According to r2SCAN+rVV10, InZnSbSe (R3m) (remark: without scattering by electrons) has a lattice thermal conductivity along the a axis at 300 K from the Boltzmann transport equation with r2SCAN of 3.77 W/(m·K), a lattice thermal conductivity along the b axis at 300 K (BTE, r2SCAN) of 3.77 W/(m·K), a c-axis lattice thermal conductivity at 300 K from the Boltzmann transport equation with r2SCAN of 3.79 W/(m·K), a mean κ_lat at 300 K with no phonon–isotope scattering (r2SCAN phonon BTE) of 3.80 W/(m·K) and a maximum directional lattice thermal conductivity at 300 K from the Boltzmann transport equation with r2SCAN of 3.79 W/(m·K).